orthorhombic B1 Mn2 Mo1 [Cmcm] / r2SCAN meta-GGA / net magnetic moment 0.00 μB per formula unit
orthorhombic C2 Ga1 V4 [Cmcm] / r2SCAN meta-GGA / total spin moment 0.00 μB per formula unit